DFT (r2SCAN) predicts that Al₃Cu₅Zr₃ (space group No. 156) has a magnetic moment per formula unit of 0.00 μB.
r2SCAN+rVV10 gives AlPdTe₂ (space group No. 164) a magnetic moment of 0.00 μB/formula unit.
DFT-PBEsol gives CeGaO₃ (space group No. 62) a net moment of 1.00 μB/formula unit.
r2SCAN+rVV10 predicts that LiCa2BiO (space group P4/mmm) has a total magnetization per formula unit of 0.00 μB.
r2SCAN+rVV10 gives Li6AuTl (space group R-3m) a total magnetization of 0.00 μB per formula unit.
DFT (LDA) gives AgCsSe₃U (space group No. 63) a net moment per formula unit of 2.00 μB.
r2SCAN+U+rVV10 predicts that Br₆TcW (space group No. 162) has a magnetic moment of 0.00 μB/formula unit.
r2SCAN+rVV10 predicts that Cu₂P₂RbS₆ (space group No. 2) has a magnetic moment per formula unit of 0.00 μB.
DFT-PBEsol gives Co₄NiPd₅ (space group No. 10) (remark: another spin order may be lower) a total spin moment per formula unit of 9.88 μB.
DFT (r2SCAN) gives Ca₄O₉TaU (space group No. 158) (remark: the magnetic order is undecided) a magnetic moment per formula unit of 1.00 μB.
DFT-PBEsol gives FeKO₂ (space group No. 61) (remark: in its own antiferromagnetic order) a total magnetic moment per formula unit of 0.00 μB.
DFT (r2SCAN) predicts that MnPt₃S₆Tl₂ (space group No. 164) has a total magnetic moment of 0.00 μB/formula unit.
vdW-DF2 predicts that MnNi₃Pd₄ (space group No. 139) (remark: another spin order may be lower) has a magnetic moment per formula unit of 6.70 μB.
r2SCAN+rVV10 predicts that AsCaNaO₄ (space group No. 63) has a total magnetization per formula unit of 0.00 μB.
r2SCAN+rVV10 predicts that CoIr₂Ti₄ (space group No. 166) (remark: another spin order may be lower) has a magnetic moment of 1.02 μB/formula unit.
r2SCAN+U gives perovskite GdO₃Ti a magnetic moment of 6.0 μB/formula unit.
DFT-PBEsol predicts that PbFe2ZrO6 (space group R32) (remark: another spin order may be lower) has a total spin moment per formula unit of 5.94 μB.
DFT (r2SCAN) gives InSbSe₂ (space group No. 160) a total spin moment of 0.00 μB per formula unit.
DFT (r2SCAN) gives Co₂Rh₃ (space group No. 164) a magnetic moment of 0.00 μB/formula unit.
DFT (r2SCAN) predicts that GeNa₂S₃ (space group No. 14) has a net moment per formula unit of 0.00 μB.
PBE+U gives Ca₃FeO₆Y (space group No. 167) a net moment per formula unit of 0.00 μB.
DFT (r2SCAN) predicts that TbFe4Al8 (space group I4/mmm) (remark: 4f moments left out) has a net moment of 7.07 μB/formula unit.
r2SCAN+rVV10 gives LiO₄Re (space group No. 148) a total magnetization per formula unit of 0.00 μB.
DFT (r2SCAN) predicts that FeCoAl (space group P-3m1) has a total magnetization of 2.90 μB per formula unit.